Simulation summary

DFT-r2SCAN run on Pa(SO4)2Cl (P-3m1) finished: convex hull distance ΔE_hull = 0.0 meV atom⁻¹, cohesive energy (E_coh) = 4.99 eV atom⁻¹, mass density = 4.39 g/cc, spin-orbit-corrected formation energy per atom = -1.973 eV atom⁻¹
r2SCAN+rVV10 run on Rh2GeS5 (C2) finished: ΔH_f = -0.53 eV atom⁻¹
DFT-HSE06 run on rutile stannic oxide (P4₂/mnm), Ga_{Sn}–N_{O} pair (remark: Ga_Sn–N_O(+4) may not be converged) finished: total magnetisation (charge state +4) = 0 Bohr magnetons
r2SCAN+U run on Mn2FeO4 (C2/m) finished: nearest-neighbour bond length d(Fe–O) = 1.91 Å